First-principles data

Within HSE, a (100)-oriented surface of SnV4O12 in C2 (top layer 2 O (out of 3 O), then O, O, V, V, O (out of 3 O) and O, from the bulk band edges) is found to have a surface EA of 6.24 eV.

Within r²SCAN, the (210) surface of Sr2NF in Fd-3m (ending in N (out of Sr2N2F2) over Sr, Sr2NF2 (out of Sr2N2F2) and Sr, from the bulk band edges) is found to have a surface EA of 1.27 eV.

A (100)-oriented surface of Sn4Se3S in Pm (top layer Sn, then Se, from the bulk band edges) was studied in r²SCAN+rVV10, where its surface EA equals 3.70 eV.

Within r²SCAN, a (010)-oriented surface of LiWSbO6 in Pbcn (top layer 2 O, then Li, from the bulk band edges) is found to have a surface EA of 5.09 eV.

A (100)-oriented surface of orthorhombic lead dibromide (top layer Br, then Pb and Br, from the bulk band edges) was studied in HSE, where its surface EA equals 3.53 eV.

A (001)-oriented surface of CuZn2GaTe4 in I-42m (top layer a half layer of Zn, then 2 Te, from the bulk band edges) was studied in HSE, where its surface EA equals 3.34 eV.

Within HISS, a (010)-oriented surface of Cs2HOCl in P21/m (9.3 Å film) is found to have a surface EA of 1.02 eV.

A (110)-oriented surface of MgRu2O6 in P42/mnm (top layer 2 O, then O, from the bulk band edges) was studied in r²SCAN, where its surface EA equals 6.40 eV.

Within N12, a two-dimensional crystal of strontium hydride iodide is found to have an EA of 2.27 eV.

Within HSE, a (010)-oriented surface of TlMoO2(PO4) in Fddd (top layer 2 O, then 4 O, from the bulk band edges) is found to have a surface EA of 3.52 eV.

A (110)-oriented surface of beryllium sulphide in P42/mnm (top layer a half layer of Be2S2, then Be, from the bulk band edges) was studied in HSE, where its surface EA equals 2.75 eV.

A two-dimensional crystal of Hf3PtSe8 in C2/m (1 layer) was studied in r²SCAN+D3(BJ), where its surface EA equals 4.79 eV.

Within r²SCAN, a (110)-oriented surface of Y3CuO6 in P-1 (top layer O, then O and Y, from the bulk band edges) is found to have a surface EA of 4.85 eV.

Within r²SCAN, a (01-12)-oriented surface of Ba3LaIrO6 in R-3c (top layer a half layer of BaLa, then O, from the bulk band edges) (remark: The ionisation energy lies outside the usual range, so it may be wrong) is found to have a surface EA of -0.74 eV.

Within r²SCAN+U, the (100) surface of VP2O7 in P21 (ending in O over O, from the bulk band edges) is found to have a surface EA of 7.08 eV.

Within HSE, the (110) surface of GaAl2P3 in C2221 (10.4 Å film) is found to have a surface EA of 4.52 eV.

A (001)-oriented surface of CaFe5O7 in Cmcm (top layer Fe, then O, from the bulk band edges) was studied in r²SCAN+U, where its surface EA equals 4.09 eV.

Within optB88-vdW, the (11-20) surface of LiAgC2 in P-6m2 (9.4 Å film) is found to have a surface EA of 4.50 eV.

Within HSE, a (01-11)-oriented surface of Sr3MnSn2O9 in P-3m1 (top layer Sr3O3, then MnSn2O6, from the bulk band edges) is found to have a surface EA of 2.56 eV.

Within HSE, a (101)-oriented surface of α-tungstic oxide in P4/nmm (top layer a half layer of O, then O, from the bulk band edges) is found to have a surface EA of 7.76 eV. In the lab, WO3 (P21/c) shows a surface electron affinity of 6.4 eV.

Within HSE, the (102) surface of LaVO4 in P21/c (ending in 2 O (out of LaVO4) over LaVO2 (out of LaVO4) and LaVO4, from the bulk band edges) is found to have a surface EA of 3.30 eV.

A (010)-oriented surface of SrCaCu(PO4)2 in P-1 (top layer O (out of SrO), then PO (out of CaPO2), O, CaO (out of CaPO2), O, Sr (out of SrO) and Cu, from the bulk band edges) was studied in HSE, where its surface EA equals 6.20 eV.

Within r²SCAN, a (001)-oriented surface of MgRuO4 in P2/c (top layer a half layer of O, then a half layer of O, O, MgRu, O, O, O and O, from the bulk band edges) is found to have a surface EA of 6.06 eV.

A two-dimensional crystal of Sb2S2Te in R-3m (1 layer) was studied in HSE06+D3, where its surface EA equals 4.69 eV.

A two-dimensional crystal of vanadia in P21/c (2 layers) was studied in rVV10, where its surface EA equals 6.48 eV. When V2O5 (Pmmn) is measured, the surface electron affinity is 6.46 eV.

Within HSE, a (11-20)-oriented surface of hexagonal gadolinium indate (top layer O, then 2 O, 3 In, 2 O, O and Gd6O6, from the bulk band edges) is found to have a surface EA of 3.14 eV.

A (0001)-oriented surface of LiMg4Ru2H13 in P63/mmc (top layer MgH3, then Ru, from the bulk band edges) was studied in r²SCAN, where its surface EA equals 2.13 eV.

A (10-11)-oriented surface of SrMn2F6 in P-31m (3.5 Å film) was studied in optB88-vdW, where its surface EA equals 2.34 eV.

Within HSE, the (001) surface of CaNbO4 in P-1 (ending in 2 O over Ca, from the bulk band edges) is found to have a surface EA of 4.31 eV.

Within HISS, a (110)-oriented surface of RbTlS in C2/m (12.6 Å film) is found to have a surface EA of 2.07 eV.

Within r²SCAN+rVV10, the (010) surface of Ag2SnTeS2 in Cmc21 (ending in 2 Ag over 2 S, from the bulk band edges) is found to have a surface EA of 5.00 eV.

A (100)-oriented surface of Ca3Fe3N5 in P-1 (top layer N, then Ca, from the bulk band edges) was studied in r²SCAN, where its surface EA equals 2.17 eV.